Computed values

Sr3LaSb3 (space group Cc); r2SCAN+rVV10; nearest neighbours (La–Sb) 3.22 Å; nearest neighbours (Sr–Sb) 3.28 Å
cubic ZrRh3(111) deposited on hexagonal V2AlC(0001); r2SCAN+rVV10; work of separation 5.81 J/m²; shortest distance across 2.61 Å; contact potential -0.48 eV